DFT results

Task: estimate the r2SCAN+rVV10 result for Sc3BiTe2 [I4/mmm, tetragonal].
Answer: bulk resistivity times mean free path along the axis where the product is largest 15.1 ×10⁻¹⁶ Ω m²

Q: What does r²SCAN give for Gd2OSe2 [Pnma]?
A: The C44 is 26.5 GPa, the C55 is 28.8 GPa and the C66 is 21.2 GPa.

Q: What does HSE06 + spin-orbit coupling give for n-type carriers in Sr7HfB6O18 [R-3, rhombohedral]?
A: The thermopower at 600 K for a doping level of 1e+18 cm⁻³ is -519 μV/K, the thermopower at 600 K for a doping level of 1e+19 cm⁻³ is -323 μV/K, the thermopower at 600 K for a doping level of 1e+20 cm⁻³ is -143 μV/K and the thermopower at 600 K for a doping level of 1e+21 cm⁻³ is -27 μV/K.

Q: What does r²SCAN give for NiCoLaAs2 [P4/nmm, tetragonal]?
A: The volume is 16.8 Å3/atom.

Task: estimate the r²SCAN result for Ti4BBi2 [I4/m, tetragonal].
Answer: n(Ti 3d) per atom summed over filled states 2.9, occupied Ti 3d band center relative to the Fermi level -1.54 eV, n(B 2p) per atom summed over filled states 2.7, occupied B 2p band center relative to the Fermi level -3.20 eV, n(Bi 6s) per atom summed over filled states 1.7 and occupied Bi 6s band center relative to the Fermi level -11.35 eV

Task: estimate the r2SCAN+D3 result for Sn3Ce [Pm-3m, cubic].
Answer: lattice parameter along the a axis 4.689 angstrom
In the lab, it shows a = 4.722 Å (ordered Cu3Au type).

Q: What does r2SCAN+U give for Cr2Ba3O8 [C2, monoclinic]?
A: The C46 is -7.0 GPa.

Task: estimate the r²SCAN result for Os2KO6 [Fd-3m, cubic].
Answer: calculated band gap including spin-orbit coupling 0.00 eV
When it is measured, the band gap is 0 eV (β-pyrochlore, a metal, no gap).

Q: What does r²SCAN give for TaMn3Ni12 [P4/mmm]?
A: The μ0M is 1.05 T and the spin polarization at the Fermi level is -9 %.

Task: estimate the r²SCAN result for AuVHf2N [P4/mmm, tetragonal].
Answer: zz component of the V electric-field-gradient tensor in its principal axis system -8.45 ×10²¹ V/m² and vanadium electric field gradient (EFG) asymmetry parameter 0.00

Q: What does r2SCAN+rVV10 give for monolayer InSe supported on NbS2?
A: The unrelaxed interfacial cleavage energy is 0.259 J m⁻², the vertical separation dz at the interface is 3.27 angstrom, the contact work function is 6.29 eV and the vacuum-level shift ΔE_vac upon sheet adsorption is -0.422 eV.

Q: What does r²SCAN give for Al2Eu3P4 [C2/c, monoclinic]?
A: The ⟨V_Bader⟩(Eu) is 20.9 Å3, the ⟨V_Bader⟩(Al) is 6.5 Å3 and the ⟨V_Bader⟩(P) is 34.1 Å3.